DFT results

Crystal	System	Method	Remark	Result
amorphous HfO2	bromine substituting for oxygen, site-averaged	HSE06	this method failed its lab check; a learned potential made the glass; the carrier often lies away from the defect	(+/0) donor level above the valence band 4.58 eV; (+/0) donor level below the conduction band 1.03 eV; (0/-) acceptor level above the valence band 4.55 eV; (0/-) acceptor level below the conduction band 1.06 eV; (+/-) transition level above the valence band 4.57 eV; (+/-) transition level below the conduction band 1.05 eV
β-Ga2O3	oxygen vacancy paired with nitrogen substituting for oxygen	r²SCAN	-	(3+/2+) triple donor level above the valence band -0.02 eV; (2+/+) double donor level above the valence band 0.67 eV; (+/-) transition level above the valence band 2.25 eV